Calculated properties

[HSE06+SOC] orthorhombic In2SnO5 (space group #63), conduction electrons: Seebeck coefficient at 600 K and a carrier concentration of 1e+18 cm⁻³ = -403 μV/K, Seebeck coefficient at 600 K and a carrier concentration of 1e+19 cm⁻³ = -213 μV/K, Seebeck coefficient at 600 K and a carrier concentration of 1e+20 cm⁻³ = -69 μV/K
[HSE06] triclinic Sr9Ni7O21 (space group #1): calculated minimum direct band gap = 2.60 eV
[r2SCAN] tetragonal SrCaFe2As2F2 (space group #99), at T = 600 K: lattice thermal conductivity κL = 2.5 W m-1 K-1, lattice thermal conductivity κ_pure of isotopically pure material = 2.5 W m-1 K-1, lattice thermal conductivity of a polycrystal with 100 nm grains = 2.0 W m-1 K-1, phonon thermal diffusivity Dph = 1.1 mm²/s, ρc_v = 2.33 MJ/(m³ K), heat-capacity-weighted anharmonic linewidth-to-frequency ratio in percent = 3.3
[r2SCAN] pyrochlore Y2Ru2O7: mean linear expansion coefficient α at 1000 K = 9.3 10⁻⁶/K, mean linear expansion coefficient α at 1300 K = 9.4 10⁻⁶/K
[r²SCAN+U] AcNiIrO6 (space group P312): density of states effective mass for electrons = 3.3 mₑ, effective density of states at the conduction band edge at room temperature = 1.5e+20 per cm³, splitting between the lowest CB and the next like-spin CB = 0.16 eV, hole effective mass mh* = 6.2 mₑ, hole DOS effective mass = 7.7 mₑ, effective density of states in the valence band at room temperature = 5.4e+20 per cm³
[HSE06] monoclinic In3BiSe (space group #11): calculated fundamental gap including spin–orbit effects = 0.00 eV
[r2SCAN] chalcopyrite AgAlSe2, point defect Ru_{Ag}, substitution level 1/10: net spin magnetisation per cell = 3 μ_B, maximum local spin moment = 2.201 μ_B
[r²SCAN+rVV10] BaLa2PtO5 (space group P4/mbm): bulk modulus = 129 GPa
[r²SCAN+SOC] Sr3Mn2O6 (space group I4/mmm): μ_orb of Mn (spins ∥ c) = -0.024 μ_B
[r²SCAN+rVV10] orthorhombic MoP2 (010) grown on monoclinic ScTaO4 (010): closest atomic contact across the interface = 1.73 Å, interface dipole Δ = 0.807 eV
[rVV10] CuFeSb, (100) slab, thickness ≈ 8 Å, Au substituted for the outermost Cu: E_vac − EF = 4.76 eV
[r²SCAN+rVV10] rhombohedral Cs4K3LiBr8 (space group #166): density of states effective mass for electrons = 0.40 mₑ, effective density of states at the conduction band edge at room temperature = 6.2e+18 per cm³, E_CB2 − E_CB1 = 0.52 eV, hole effective mass mh* = 4.1 mₑ, hole DOS effective mass = 4.2 mₑ, effective density of states in the valence band at room temperature = 2.1e+20 per cm³